[DFT-r2SCAN] Hf₂Ta₂CN₃ (Pmmm, No. 47): electrical resistivity at 300 K = 29.5 micro-ohm cm
[DFT-r2SCAN] HoCu₄Ag (F4̄3m, No. 216): electrical resistivity at 300 K = 28.0 micro-ohm cm
[DFT-PBEsol] SrCu₂P (I4̄m2, No. 119): electrical resistivity at 300 K = 54.5 micro-ohm cm
[DFT-PBEsol] V₃Ag (Cmmm, No. 65), fixed V₃Zn cell: electrical resistivity at 300 K = 23.4 micro-ohm cm
[DFT-r2SCAN] Ca₂Pt₃CuSi₄ (P4̄m2, No. 115): electrical resistivity at 300 K = 28.0 micro-ohm cm
[DFT-r2SCAN] Hf₃In₂Al (P4/mmm, No. 123): electrical resistivity at 300 K = 16.5 micro-ohm cm
[DFT-r2SCAN] Heusler ScCu₂Ga (Fm3̄m, No. 225): electrical resistivity at 300 K = 17.0 micro-ohm cm
[DFT-r2SCAN] ordered Ba₀.₅Sr₀.₅ (Pm3̄m, No. 221): electrical resistivity at 300 K = 42.5 micro-ohm cm
[DFT-PBEsol] Ti₆ZnSn (Pm3̄, No. 200), fixed Ti₆ZnGa cell: electrical resistivity at 300 K = 63.2 micro-ohm cm
[DFT-PBEsol] SrCaAu₂Sn₂ (P3̄m1, No. 164): electrical resistivity at 300 K = 25.7 micro-ohm cm
[DFT-r2SCAN] Hf₄InSnN₂ (P6̄m2, No. 187): electrical resistivity at 300 K = 25.5 micro-ohm cm
[DFT-PBEsol] Rh₄CuAl₅ (P6̄m2, No. 187): electrical resistivity at 300 K = 13.0 micro-ohm cm
[DFT-r2SCAN] Au5Ag (P4/mmm): electrical resistivity at 300 K = 3.2 micro-ohm cm
[DFT-r2SCAN] Zr₄Al₃ (P6/mmm, No. 191): electrical resistivity at 300 K = 23.0 micro-ohm cm; vs experiment: resistivity = 105.6 μΩ cm (293 K)
[DFT-r2SCAN] Zr₂N (I4₁/amd, No. 141): electrical resistivity at 300 K = 46.0 micro-ohm cm
[DFT-r2SCAN] Sm₂Pd₂Pb (P4/mbm, No. 127): electrical resistivity at 300 K = 33.0 micro-ohm cm
[DFT-r2SCAN] Nd₂Zn₁₇ (R3̄m, No. 166): electrical resistivity at 300 K = 18.0 micro-ohm cm
[DFT-PBEsol] TiW₂Al₂ (P4/mbm, No. 127): electrical resistivity at 300 K = 51.3 micro-ohm cm
[DFT-PBEsol] AlTiPt₆ (P4/mmm, No. 123), fixed MgTiPt₆ cell: electrical resistivity at 300 K = 29.0 micro-ohm cm
[DFT-r2SCAN] HfNi₄As₂ (P4₂/mnm, No. 136): electrical resistivity at 300 K = 48.0 micro-ohm cm
[DFT-PBEsol] GdTl₃ (Pm3̄m, No. 221): electrical resistivity at 300 K = 19.0 micro-ohm cm